According to r2SCAN, PdFe2Zr8 (C2/m, no. 12) has an energy above hull of 124 meV/atom, a cohesive energy of 5.42 eV/atom, a states at Fermi level of 0.81 per eV per atom, an unenhanced Sommerfeld coefficient of 20.9 mJ/(mol K²) and a density of 7.12 g/cm³.

According to r2SCAN, Ga8Zn2Cu (P4/mmm, no. 123) has an energy above hull of 123 meV/atom, a cohesive energy of 2.59 eV/atom, a states at Fermi level of 0.34 per eV per atom, an unenhanced Sommerfeld coefficient of 8.8 mJ/(mol K²) and a density of 6.81 g/cm³.

When CoGe (Ni3Sn4 type, C2/m) is measured, the density is 8.24 g/cm³ (pycnometric). According to r2SCAN, CoGe (C2/m) has an energy above hull of 175 meV/atom, a cohesive energy of 4.23 eV/atom, a states at Fermi level of 0.60 per eV per atom, an unenhanced Sommerfeld coefficient of 2.86 mJ/(mol K²) and a density of 8.95 g/cm³.

According to r2SCAN, VAu (C2/m) has an energy above hull of 107 meV/atom, a cohesive energy of 4.09 eV/atom, a states at Fermi level of 0.60 per eV per atom, an unenhanced Sommerfeld coefficient of 2.84 mJ/(mol K²), a density of 12.97 g/cm³ and a formation energy with spin-orbit coupling of -0.059 eV/atom.

According to r2SCAN, ordered Sr0.4Ca0.6 (Ibam, no. 72) has an energy above hull of 70 meV/atom, a cohesive energy of 1.90 eV/atom, a states at Fermi level of 0.72 per eV per atom, an unenhanced Sommerfeld coefficient of 1.70 mJ/(mol K²) and a density of 2.01 g/cm³.

At the r2SCAN level, Zr4Fe4Ge7 (I4/mmm) shows an energy above hull of 0.0 meV/atom, a cohesive energy of 5.08 eV/atom, a states at Fermi level of 0.45 per eV per atom, an unenhanced Sommerfeld coefficient of 15.8 mJ/(mol K²) and a density of 7.73 g/cm³.

According to r2SCAN+rVV10, CsNp2Se6 (C2/m) has an energy above hull of 16 meV/atom, a cohesive energy of 4.38 eV/atom, a states at Fermi level of 0.35 per eV per atom, an unenhanced Sommerfeld coefficient of 7.47 mJ/(mol K²), a density of 6.45 g/cm³ and a formation energy with spin-orbit coupling of -1.370 eV/atom.

According to r2SCAN, NiZr3Si3 (C2/m, no. 12) has an energy above hull of 0.0 meV/atom, a cohesive energy of 6.07 eV/atom, a states at Fermi level of 0.44 per eV per atom, an unenhanced Sommerfeld coefficient of 7.28 mJ/(mol K²) and a density of 6.00 g/cm³.

According to r2SCAN+rVV10, La4SiSI2 (P2/m, no. 10) has an energy above hull of 3 meV/atom, a cohesive energy of 5.02 eV/atom, a states at Fermi level of 0.39 per eV per atom, an unenhanced Sommerfeld coefficient of 7.36 mJ/(mol K²), a density of 5.77 g/cm³ and a formation energy with spin-orbit coupling of -1.547 eV/atom.

According to r2SCAN, GaPt8Ni2 (C2/m, no. 12) has an energy above hull of 54 meV/atom, a cohesive energy of 5.43 eV/atom, a states at Fermi level of 0.80 per eV per atom, an unenhanced Sommerfeld coefficient of 20.7 mJ/(mol K²), a density of 18.21 g/cm³ and a formation energy with spin-orbit coupling of -0.176 eV/atom.

At the r2SCAN+rVV10 level, SnY6Te3Se2 (C2/m, no. 12) shows an energy above hull of 24 meV/atom, a cohesive energy of 5.19 eV/atom, a states at Fermi level of 0.41 per eV per atom, an unenhanced Sommerfeld coefficient of 11.5 mJ/(mol K²), a density of 6.02 g/cm³ and a formation energy with spin-orbit coupling of -1.645 eV/atom.

At the r2SCAN level, La4Rh3Ga16 (P4/mmm) shows an energy above hull of 30 meV/atom, a cohesive energy of 4.04 eV/atom, a states at Fermi level of 0.18 per eV per atom, an unenhanced Sommerfeld coefficient of 9.7 mJ/(mol K²) and a density of 7.33 g/cm³.

According to r2SCAN, RhMoTaHf (F-43m, no. 216) has an energy above hull of 85 meV/atom, a cohesive energy of 6.83 eV/atom, a states at Fermi level of 0.38 per eV per atom, an unenhanced Sommerfeld coefficient of 3.60 mJ/(mol K²), a density of 13.84 g/cm³ and a formation energy with spin-orbit coupling of -0.494 eV/atom.

At the r2SCAN+rVV10 level, BiTeSe3 (P2_1/m, no. 11) shows an energy above hull of 127 meV/atom, a cohesive energy of 2.73 eV/atom, a states at Fermi level of 0.30 per eV per atom, an unenhanced Sommerfeld coefficient of 3.50 mJ/(mol K²), a density of 6.12 g/cm³ and a formation energy with spin-orbit coupling of -0.051 eV/atom.

At the r2SCAN level, Au4Ag2MgCa (R-3m, no. 166) shows an energy above hull of 67 meV/atom, a cohesive energy of 3.31 eV/atom, a states at Fermi level of 0.31 per eV per atom, an unenhanced Sommerfeld coefficient of 5.92 mJ/(mol K²), a density of 11.74 g/cm³ and a formation energy with spin-orbit coupling of -0.396 eV/atom.

According to r2SCAN+rVV10, InLa6Se5 (C2/m, no. 12) has an energy above hull of 29 meV/atom, a cohesive energy of 5.44 eV/atom, a states at Fermi level of 0.47 per eV per atom, an unenhanced Sommerfeld coefficient of 13.3 mJ/(mol K²) and a density of 6.33 g/cm³.